Computed values

[HSE06] Co1 Ni1 O6 Pu1 (space group P-31c): calculated band gap = 2.2 eV